K2Mn(SO4)2·2H2O (P-1) by rev-vdW-DF2 → spin magnetic moment μS on the manganese atom 4.17 μB
MnGeO3 (Pbca) by r2SCAN0 → spin magnetic moment μS on the manganese atom 4.25 μB [experiment: ordered moment 4.27 μB (orthopyroxene (enstatite type), for Mn, 1.1 K, second Mn sublattice, neutron diffraction)]
Mn4Nb2O9 (P-3c1) by r2SCAN → spin magnetic moment μS on the manganese atom 4.10 μB [experiment: ordered moment 5 μB (ordered corundum, for Mn)]